{"compound": "ilmenite-type MgMnO₃", "method": "DFT-PBE", "calculated Eg [eV]": 2.0}